Computed values

* hexagonal Rh₁₂Ca₂Sb₇ (space group P6̄): r2SCAN meta-GGA G-modulus 37 GPa, elastic modulus (E) 103 GPa
* hexagonal RhNiCo₆ (space group P6̄m2): r2SCAN meta-GGA G-modulus 88.7 GPa, elastic modulus (E) 236 GPa, Poisson coefficient 0.33, density 9.59 g/cm^3, K 228 GPa, elastic anisotropy (universal index) 0.36
* monoclinic ordered Ba₀.₁₂₅Sr₀.₇₅Ca₀.₁₂₅ (space group C2/m): r2SCAN meta-GGA G-modulus 4.9 GPa, elastic modulus (E) 12.9 GPa, Poisson coefficient 0.31, density 2.61 g/cm^3, K 11.5 GPa, elastic anisotropy (universal index) 4.8
* rhombohedral AlNb₉Ti₃Sb₃ (space group R3): r2SCAN+rVV10 G-modulus 55 GPa, elastic modulus (E) 148 GPa